barium palladium oxide (Ba2Pd3O5) (Cmmm) was studied in DFT-r2SCAN, where its conventional cell volume equals 320.2 Å³, its number of atoms in the cell equals 20 and its volume per atom equals 16.01 Å³.
indium copper titanium sulfide (In2CuTiS4) (Amm2) was studied in DFT-PBEsol, where its conventional cell volume (Z = 2) equals 363.3 Å³.
C3 Te2 Zr4 (P-3m1) was studied in DFT-r2SCAN, where its conventional cell volume (Z = 1) equals 164.9 Å³.
indium bismuth telluride (In2BiTe) (P4/mmm) was studied in DFT-r2SCAN, where its conventional cell volume equals 121.5 Å³, its number of formula units Z equals 1 and its volume per atom equals 30.38 Å³.